Simulation summary

Hf3Pt [No. 194] by MACE-MPA-0 (machine-learned potential) => cell volume V (Z = 2) 159.6 Å³